Calculated properties

| compound | symmetry | system | theory | result |
|---|---|---|---|---|
| orthorhombic Au1 Ni1 Rh1 Sc1 | Pmmm | - | r2SCAN | shear modulus G 78.7 GPa; Young's modulus 205 GPa; Poisson ratio (ν) 0.30; volumetric mass density 11.2 g cm⁻³; bulk modulus B 171 GPa; A^U 0.43 |
| orthorhombic As1 F7 Zn1 | Imma | conduction electrons | r2SCAN + spin-orbit coupling | Seebeck coefficient at 600 K and a carrier concentration of 1e+18 cm⁻³ -540 μV/K; Seebeck coefficient at 600 K and a carrier concentration of 1e+19 cm⁻³ -344 μV/K; Seebeck coefficient at 600 K and a carrier concentration of 1e+20 cm⁻³ -160 μV/K; Seebeck coefficient at 600 K and a carrier concentration of 1e+21 cm⁻³ -46 μV/K |